Calculated properties

Within rev-vdW-DF2, ordered Hf0.5Zr0.25Ti0.25Se2 in C2/m, no. 12 is found to have a density of states within about 0.4 eV of the Fermi level of 0.195 states/eV per atom.
ferroelectric orthorhombic ZrO2 (-1.5% biaxial strain in the (010) plane) was studied in MS1, where its hole mass (harmonic mean over directions) equals 1.841 m_e.